With r2SCAN+rVV10, we obtain for Bi4GeTe6S (P-3m1) an average QTAIM charge of Bi of 0.85 e, an average QTAIM charge of Ge of 0.48 e, an average QTAIM charge of Te of -0.48 e and an average QTAIM charge of S of -1.00 e.
With r²SCAN, we obtain for Mn3Co intermetallic (Cmcm) an average QTAIM charge of Mn of 0.19 e and an average QTAIM charge of Co of -0.57 e.
With r2SCAN+rVV10, we obtain for potassium beryllium indium fluoride (KBeInF4) (P21/m) an average QTAIM charge of K of 0.90 e, an average QTAIM charge of Be of 1.78 e, an average QTAIM charge of In of 0.87 e and an average QTAIM charge of F of -0.89 e.
With r²SCAN, we obtain for HfRhIrIn intermetallic (F-43m) an average QTAIM charge of Hf of 1.79 e, an average QTAIM charge of Rh of -0.88 e, an average QTAIM charge of Ir of -1.52 e and an average QTAIM charge of In of 0.61 e.
Calculations on silver gold indium sulfide (AgAuIn2S4) (I-42m) with r2SCAN+rVV10 yield an average QTAIM charge of Ag of 0.43 e, an average QTAIM charge of Au of 0.18 e, an average QTAIM charge of In of 1.33 e and an average QTAIM charge of S of -0.82 e.
Calculations on TiNbNiAu intermetallic (P4mm) with r²SCAN yield an average QTAIM charge of Ti of 1.25 e, an average QTAIM charge of Nb of 0.40 e, an average QTAIM charge of Ni of -0.52 e and an average QTAIM charge of Au of -1.12 e.
With r²SCAN, we obtain for zirconium nickel aluminum carbide (Zr3NiAl2C) (Fd-3m) an average QTAIM charge of Zr of 1.45 e, an average QTAIM charge of Ni of -2.39 e, an average QTAIM charge of Al of 0.16 e and an average QTAIM charge of C of -2.27 e.
With r2SCAN+rVV10, we obtain for C11H12CuMoN2O9P2 (P-1) an average QTAIM charge of N of -1.32 e, an average QTAIM charge of H of 0.20 e, an average QTAIM charge of Cu of 1.23 e, an average QTAIM charge of Mo of 2.83 e, an average QTAIM charge of C of 0.06 e and an average QTAIM charge of P of 3.67 e.
With r2SCAN+rVV10, we obtain for C15H9F5N2O3 (P-1) an average QTAIM charge of C of 0.37 e, an average QTAIM charge of H of 0.11 e, an average QTAIM charge of O of -0.74 e, an average QTAIM charge of N of -0.48 e and an average QTAIM charge of F of -0.67 e.
Calculations on CaAgGe (Imm2) with r²SCAN yield an average QTAIM charge of Ca of 1.38 e, an average QTAIM charge of Ag of -0.61 e and an average QTAIM charge of Ge of -0.77 e.
Calculations on calcium scandium chromium oxide (CaScCr2O8) (I-4m2) with r2SCAN+U yield an average QTAIM charge of Ca of 1.63 e, an average QTAIM charge of Sc of 2.18 e, an average QTAIM charge of Cr of 2.16 e and an average QTAIM charge of O of -1.02 e.
Calculations on In2PaNbO8 (Cmmm) with r²SCAN yield an average QTAIM charge of In of 2.03 e, an average QTAIM charge of Pa of 2.99 e, an average QTAIM charge of Nb of 2.89 e and an average QTAIM charge of O of -1.24 e.
Calculations on MgNi3N (Pm-3m) with r²SCAN yield an average QTAIM charge of Mg of 1.59 e, an average QTAIM charge of Ni of -0.10 e and an average QTAIM charge of N of -1.27 e.
With r²SCAN, we obtain for KTlGeO4 (P21/m) an average QTAIM charge of K of 0.88 e, an average QTAIM charge of Tl of 1.61 e, an average QTAIM charge of Ge of 2.36 e and an average QTAIM charge of O of -1.21 e.
Calculations on Sc2MgInN (P4/mmm) with r²SCAN yield an average QTAIM charge of Sc of 1.54 e, an average QTAIM charge of Mg of 1.61 e, an average QTAIM charge of In of -2.51 e and an average QTAIM charge of N of -2.19 e.
Calculations on Au4ZnGa intermetallic (Cmc21) with r²SCAN yield an average QTAIM charge of Au of -0.34 e, an average QTAIM charge of Zn of 0.66 e and an average QTAIM charge of Ga of 0.69 e.
With r²SCAN, we obtain for Cr5C2 (C2/c) an average QTAIM charge of Cr of 0.66 e and an average QTAIM charge of C of -1.65 e.
With r²SCAN, we obtain for Ag6SeF12 (R-3) an average QTAIM charge of Ag of 0.97 e, an average QTAIM charge of Se of 2.33 e and an average QTAIM charge of F of -0.68 e.
With r²SCAN, we obtain for PZT 50/50 (Pb2ZrTiO6) (Cc) an average QTAIM charge of Pb of 1.40 e, an average QTAIM charge of Zr of 2.65 e, an average QTAIM charge of Ti of 2.31 e and an average QTAIM charge of O of -1.29 e.
Calculations on Ba2Al6O11 (Pnnm) with r²SCAN yield an average QTAIM charge of Ba of 1.62 e, an average QTAIM charge of Al of 2.57 e and an average QTAIM charge of O of -1.70 e.
With r²SCAN, we obtain for ZrPd5Sn (P4/mmm) an average QTAIM charge of Zr of 1.83 e, an average QTAIM charge of Pd of -0.50 e and an average QTAIM charge of Sn of 0.67 e.
With r²SCAN, we obtain for RaHfTeO6 (P-31c) an average QTAIM charge of Ra of 1.75 e, an average QTAIM charge of Hf of 2.71 e, an average QTAIM charge of Te of 3.42 e and an average QTAIM charge of O of -1.31 e.
With r²SCAN, we obtain for PtAg6Au5 intermetallic (Immm) an average QTAIM charge of Pt of -0.34 e, an average QTAIM charge of Ag of 0.23 e and an average QTAIM charge of Au of -0.20 e.
With r²SCAN, we obtain for EuB4O7 (Pmn21) an average QTAIM charge of Eu of 1.66 e, an average QTAIM charge of B of 2.44 e and an average QTAIM charge of O of -1.63 e.